Calculated properties

According to r2SCAN, orthorhombic ZnInAl2As3Se (space group No. 25) (temperature: 300) has a maximum directional lattice thermal conductivity at room temperature from the Boltzmann transport equation with r2SCAN of 15.22 W m⁻¹ K⁻¹, an isotropic average of the lattice thermal conductivity tensor at room temperature without isotopic disorder (phonon Boltzmann equation, r2SCAN meta-GGA) of 14.42 W m⁻¹ K⁻¹, a relative weight of four-phonon processes in the scattering of heat-conducting phonons at room temperature (r2SCAN Boltzmann transport) of 10.0 %, a phonon mean free path at 50% cumulative lattice thermal conductivity at room temperature (BTE, r2SCAN) of 229.9 nm, an a-axis lattice thermal conductivity at room temperature (r2SCAN, phonon BTE) of 15.22 W m⁻¹ K⁻¹ and a κ_ph(300 K) parallel to b from the Peierls–Boltzmann equation at the r²SCAN level of 15.20 W m⁻¹ K⁻¹. According to r2SCAN, monoclinic palladium diselenide (space group No. 15) has a maximum directional lattice thermal conductivity at room temperature from the Boltzmann transport equation with r2SCAN of 11.46 W m⁻¹ K⁻¹. According to r2SCAN, orthorhombic MgBe2O3 (space group No. 44) (temperature: 300) has a maximum directional lattice thermal conductivity at room temperature from the Boltzmann transport equation with r2SCAN of 61.62 W m⁻¹ K⁻¹, an isotropic average of the lattice thermal conductivity tensor at room temperature without isotopic disorder (phonon Boltzmann equation, r2SCAN meta-GGA) of 48.94 W m⁻¹ K⁻¹, a relative weight of four-phonon processes in the scattering of heat-conducting phonons at room temperature (r2SCAN Boltzmann transport) of 2.8 %, a phonon mean free path at 50% cumulative lattice thermal conductivity at room temperature (BTE, r2SCAN) of 49.2 nm, an a-axis lattice thermal conductivity at room temperature (r2SCAN, phonon BTE) of 40.76 W m⁻¹ K⁻¹ and a κ_ph(300 K) parallel to b from the Peierls–Boltzmann equation at the r²SCAN level of 61.62 W m⁻¹ K⁻¹. According to r2SCAN, Cu4CdZnO8 (space group I-4m2) has a maximum directional lattice thermal conductivity at room temperature from the Boltzmann transport equation with r2SCAN of 17.95 W m⁻¹ K⁻¹.